DFT results

Calculations on rutile NiF2 in P42/mnm with PBEsol+U yield a highest polar longitudinal frequency of 539 cm-1.
With r²SCAN+rVV10, we obtain for a neutral Cl vacancy in C6H8CdCl2N2 in P21/m (site 2e at 0.11 0.25 0.85, Cl-rich) a unrelaxed formation energy of 4.15 eV and a change of net moment of 1 μB.